Calculated properties

| Compound | Space group | Case | Method | Remark | Result |
|---|---|---|---|---|---|
| Li5Ce5Si4N12 | P-4b2 | - | DFT-r2SCAN | - | mean Bader effective charge QB of Li 0.87 e; mean Bader effective charge QB of Ce 1.88 e; mean Bader effective charge QB of Si 3.14 e; mean Bader effective charge QB of N -2.19 e |
| Na2PaCl6 | P42/mnm | - | r2SCAN+rVV10 | - | electron effective mass for density of states calculations 21 m_e; effective density of states for electrons at T = 300 K 2.4e+21 cm^-3; ΔE to next CB (same spin) 0.00 eV; E_CBM(opposite spin) − E_CBM 0.32 eV; hole DOS effective mass 24 m_e; 300 K effective density of valence-band states NV 3e+21 cm^-3 |
| Cs2P | P-1 | - | r2SCAN+rVV10 | - | spontaneous magnetization 0.043 T; spin polarization at the Fermi level -28 % |
| Cu2CdSiSeS3 | Cm | Cr on Cu's site, in the growth that favours it most | r2SCAN with HSE06 band edges | further charges may be stable | defect formation energy ΔHD,q (q = +1, EF = EV) 0.41 eV; defect formation energy ΔHD,q (q = 0, EF = EV) 1.44 eV; defect formation energy ΔHD,q (q = -1, EF = EV) 4.04 eV |
| Mg5Hf3 | P4/mmm | - | DFT-r2SCAN | - | CIELAB lightness L* 90; colour parameter a* 0.00; CIE b* 2; C* value in CIELAB color space 2 |
| zinc-blende SiGe | F-43m | As on Si's site next to a vacancy of Ge, an ordered alloy | DFT-HSE06 | As_Si–v_Ge(-1) can rearrange into a lower defect; As_Si–v_Ge(-2) can rearrange into a lower defect | double acceptor level (−1/−2) above Ev 1.00 eV; double acceptor level (−1/−2) below Ec 0.10 eV |
| h-BN | P63/mmc | Mg on B's site next to a vacancy of B | PBE0 | Mg_B–v_B(-2) may not be converged; Mg_B–v_B can rearrange into a lower defect; v_B can rearrange into a lower defect | pairing energy (energy released on pairing) for (Mg_{B}-V_{B})⁻² from Mg_{B}⁻¹ + V_{B}⁻¹ 1.88 eV |
| Ba2Hf3Se8 | C2/m | - | r2SCAN+rVV10 shifted to the HSE06 gap | - | refractive index (589 nm, nearly ⊥ bc plane) 2.78; refractive index at 589 nm at 5° to the c axis 2.99; index of refraction along b at a wavelength of 589 nm 3.23 |